Task: estimate the PET-OMAD-S (machine-learned potential) result for rhombohedral ordered Mg0.25Zn0.75S0.5Te0.5 in R3m.
Answer: E_form -0.62 eV atom⁻¹

Task: estimate the SevenNet-0 (machine-learned potential) result for CaAl2Bi2 in R-3m.
Answer: E_form -0.20 eV atom⁻¹

Task: estimate the MACE-MPA-0 (machine-learned potential) result for CuCdZn5O7 in R3m.
Answer: E_form -1.33 eV atom⁻¹

Q: What does r²SCAN give for orthorhombic CuH6RaRh in P2_12_12_1?
A: The E_form is -0.35 eV atom⁻¹.

Task: estimate the r²SCAN result for a random alloy of Nb3Te0.25Rh0.75 in Pm-3n.
Answer: E_form -0.27 eV atom⁻¹

Q: What does rev-vdW-DF2 give for hexagonal BaLaZn4 in P6/mmm?
A: The E_form is -0.32 eV atom⁻¹.

Task: estimate the r²SCAN result for BaMg2 in Fd-3m.
Answer: E_form -0.08 eV atom⁻¹
Experimentally, BaMg2 (β) has a formation enthalpy of -6.3 kJ/mol, or -0.0218 eV/atom.

Q: What does SOGGA give for cubic ordered Rb0.5K0.5Br in Fm-3m?
A: The E_form is -1.77 eV atom⁻¹.

Q: What does rev-vdW-DF2 give for monoclinic I6Se2Sn5 in C2/m?
A: The E_form is -0.71 eV atom⁻¹.

Q: What does r2SCAN+rVV10 give for orthorhombic Co2GeTe5 in Pnnm (NSP calculation)?
A: The E_form is 0.01 eV atom⁻¹.

Q: What does HSE06 give for monoclinic NiO6V2 in C2/m?
A: The E_form is -2.21 eV atom⁻¹.

Task: estimate the OFR2 result for hexagonal Ir3Nb in P6_3/mmc (remark: doubtful: it includes the strain energy of another functional's geometry).
Answer: E_form -0.65 eV atom⁻¹